Computed values

At the r2SCAN+rVV10 with HSE06 band edges level, interstitial Pd in PdSeO3 in C2/m (in equilibrium with the phases into which the crystal would decompose) shows a formation energy with Fermi level at valence band top (charge +2) of 0.89 eV, a formation energy with Fermi level at valence band top (charge +1) of 0.90 eV, a formation energy with Fermi level at valence band top (charge 0) of 1.96 eV and a formation energy with Fermi level at valence band top (charge -1) of 4.45 eV.
At the r2SCAN with HSE06 band edges level, a copper antisite on the arsenic site in Cu₆As₄S₉ in P1 (Wyckoff position 1a at (0.26, 0.75, 1.0), chemical potentials most favourable to the defect) (remark: further charges may be stable) shows a formation energy with Fermi level at valence band top (charge 0) of 1.11 eV, a formation energy with Fermi level at valence band top (charge -1) of 1.13 eV, a formation energy with Fermi level at valence band top (charge -2) of 1.43 eV and a formation energy with Fermi level at valence band top (charge -4) of 3.72 eV.
At the r2SCAN+rVV10 with HSE06 band edges level, hydrogen in an interstitial position in DyKS₂ in R3̄m (at the defect's most favorable μ limit) shows a formation energy with Fermi level at valence band top (charge +1) of 0.13 eV and a formation energy with Fermi level at valence band top (charge -1) of 4.27 eV.
According to r2SCAN with HSE06 band edges, a silicon vacancy defect in ordered ZnSn₀.₅Si₀.₅P₂ in I4̄ (at the defect's most favorable μ limit) (remark: further charges may be stable) has a formation energy with Fermi level at valence band top (charge +2) of 1.06 eV, a formation energy with Fermi level at valence band top (charge +1) of 1.16 eV, a formation energy with Fermi level at valence band top (charge 0) of 1.59 eV, a formation energy with Fermi level at valence band top (charge -1) of 3.54 eV, a formation energy with Fermi level at valence band top (charge -2) of 5.47 eV and a formation energy with Fermi level at valence band top (charge -3) of 7.52 eV.
At the r2SCAN with HSE06 band edges level, a nitrogen dopant on a selenium site in stannite copper zinc germanium selenide (at the defect's most favorable μ limit) (remark: further charges may be stable) shows a formation energy with Fermi level at valence band top (charge 0) of 2.77 eV and a formation energy with Fermi level at valence band top (charge -1) of 2.94 eV.
According to r2SCAN+rVV10 with HSE06 band edges, P vacancy in PdPS in Pbcn (in the growth that favours it most) has a formation energy with Fermi level at valence band top (charge 0) of 1.91 eV.
At the r2SCAN+rVV10 with HSE06 band edges level, a tellurium vacancy defect in GeNb₂Te₄ in P2₁/c (4e position (0.37, 0.74, 0.12), grown under conditions most conducive to this defect) shows a formation energy with Fermi level at valence band top (charge 0) of 1.94 eV and a formation energy with Fermi level at valence band top (charge -1) of 2.20 eV.
According to r2SCAN with HSE06 band edges, a copper dopant on a lithium site in Li₂CN₂ (lithium cyanamide) in I4/mmm (at the defect's most favorable μ limit) has a formation energy with Fermi level at valence band top (charge +1) of 0.07 eV, a formation energy with Fermi level at valence band top (charge 0) of 1.93 eV and a formation energy with Fermi level at valence band top (charge -2) of 12.17 eV.